{"formula": "CuMgLaP₂", "sg": "P3m1, No. 156", "xc": "r2SCAN", "powder SHG coefficient [pm/V]": 23.5, "maximum second-order NLO coefficient d for co-polarized fundamental and SH waves [pm/V]": 29.2, "Miller coefficient [pm/V]": 0.017}
{"formula": "BeZnSe₂", "sg": "Pmc2₁, No. 26", "xc": "r2SCAN", "powder SHG coefficient [pm/V]": 6.47, "maximum second-order NLO coefficient d for co-polarized fundamental and SH waves [pm/V]": 13.9, "Miller coefficient [pm/V]": 0.054}
{"formula": "alpha-aluminum phosphate", "xc": "r2SCAN", "powder SHG coefficient [pm/V]": 0.23, "maximum second-order NLO coefficient d for co-polarized fundamental and SH waves [pm/V]": 0.34, "Miller coefficient [pm/V]": 0.102}
{"formula": "potassium tetraperoxoniobate", "sg": "I4̄2m, No. 121", "xc": "r2SCAN", "powder SHG coefficient [pm/V]": 0.51, "maximum second-order NLO coefficient d for co-polarized fundamental and SH waves [pm/V]": 0.70, "Miller coefficient [pm/V]": 0.111}
{"formula": "Sr6Sc2Al4O15", "sg": "C2", "xc": "r2SCAN", "powder SHG coefficient [pm/V]": 0.34, "maximum second-order NLO coefficient d for co-polarized fundamental and SH waves [pm/V]": 0.70, "Miller coefficient [pm/V]": 0.025}
{"formula": "Y₂(CO₃)₂(C₂O₄)·2H₂O", "sg": "Cmcm, No. 63", "xc": "r2SCAN+rVV10", "powder SHG coefficient [pm/V]": 0.00, "maximum second-order NLO coefficient d for co-polarized fundamental and SH waves [pm/V]": 0.00}
{"formula": "YAB (YAB)", "xc": "r2SCAN", "powder SHG coefficient [pm/V]": 1.28, "maximum second-order NLO coefficient d for co-polarized fundamental and SH waves [pm/V]": 1.85, "Miller coefficient [pm/V]": 0.142}
{"formula": "GeB₄O₇", "sg": "Pmn2₁, No. 31", "xc": "r2SCAN", "powder SHG coefficient [pm/V]": 1.38, "maximum second-order NLO coefficient d for co-polarized fundamental and SH waves [pm/V]": 1.73, "Miller coefficient [pm/V]": 0.086}
{"formula": "SnGeS₂", "sg": "Pmn2₁, No. 31", "xc": "r2SCAN", "powder SHG coefficient [pm/V]": 81.0, "maximum second-order NLO coefficient d for co-polarized fundamental and SH waves [pm/V]": 139, "Miller coefficient [pm/V]": 0.062}
{"formula": "C₅H₈LiNO₄", "sg": "P1, No. 1", "xc": "r2SCAN", "powder SHG coefficient [pm/V]": 0.83, "maximum second-order NLO coefficient d for co-polarized fundamental and SH waves [pm/V]": 1.50, "Miller coefficient [pm/V]": 0.230}
{"formula": "Ag₂SrSiSe₂S₂", "sg": "C2, No. 5", "xc": "r2SCAN", "powder SHG coefficient [pm/V]": 6.04, "maximum second-order NLO coefficient d for co-polarized fundamental and SH waves [pm/V]": 10.1, "Miller coefficient [pm/V]": 0.044}
{"formula": "BeGeAsP", "sg": "I212121", "xc": "r2SCAN", "powder SHG coefficient [pm/V]": 33.8, "maximum second-order NLO coefficient d for co-polarized fundamental and SH waves [pm/V]": 46.1, "Miller coefficient [pm/V]": 0.042}